DFT results

| formula | symmetry | system | method | DOS within ~0.2 eV of EF [states/eV per atom] |
|---|---|---|---|---|
| tetragonal Ca3AgMg2 | P4/mmm | lattice fixed to that of Ca3AgIn2 | LAK | 0.733 |